First-principles data

Q: What does PET-OMAD-S (machine-learned potential) give for Re incorporated on the W sublattice in tungsten digermanide (WGe2) (I4/mmm) (1 out of 9)?
A: The substitutional energy is 0.24 eV.

Task: estimate the GAM result for P incorporated on the Ge sublattice in α-PbO2-type germanium(IV) oxide (1 out of 8) (remark: doubtful: it includes the strain energy of another functional's geometry).
Answer: substitutional energy 1.49 eV

Task: estimate the DFT-PBEsol result for Au incorporated on the Mg sublattice in LaMgNO (Pmc21) (1 out of 8) (remark: doubtful).
Answer: substitutional energy 2.99 eV

Q: What does MACE-MPA-0 (machine-learned potential) give for W substituting for Ti (site 2 of 3) in Ti3TaGa2N2 (P3m1) (1 in 12)?
A: The substitutional energy is 2.21 eV.